titanium tantalum boride (Ti2TaB6) [No. 191] by r²SCAN-L → unit-cell volume (9 atoms) 78.70 Å³
CsTaP2O8 [No. 12] by r²SCAN+rVV10 → unit cell volume 390.1 Å³, number of formula units Z 2
Pd3Co2CuIn6 [R-3] by DFT (r2SCAN) → conventional cell volume (hexagonal axes, 36 atoms) 680.4 Å³, volume per atom 18.90 Å³
Mg2(BO3)(OH) [No. 40] by r²SCAN+rVV10 → unit cell volume (Z = 4) 438.4 Å³
TlAg16Al7B8O32 [No. 82] by hybrid DFT (HSE06) → cell volume (Z = 2) 1426 Å³
Sc4HfPd5 [P4/mmm] by DFT (PBEsol) → volume of the unit cell (Z = 1) 175.3 Å³
strontium aluminum indium sulfide (SrAlInS4) [No. 40] by PET-OMat-S+D3(BJ) (machine-learned potential) → volume of the unit cell (Z = 4) 673.9 Å³, volume per atom 24.07 Å³
W-Pd-Ni compound W2PdNi [No. 47] by DFT (r2SCAN) → cell volume 56.72 Å³, number of formula units Z 1, volume per atom 14.18 Å³
orthorhombic yttrium monoaluminate by DFT (r2SCAN) → conventional cell volume (20 atoms) 203.6 Å³, volume per atom 10.18 Å³
TaMoAs2S4 [No. 10] by DFT (r2SCAN) → unit cell volume (Z = 2) 334.7 Å³
GeSi3O8 [No. 81] by PW91 → volume of the conventional unit cell (12 atoms) 175.7 Å³
IrRh2Co2Ni3 [Fmmm] by DFT (PBEsol) → conventional cell volume 377.7 Å³, number of formula units Z 4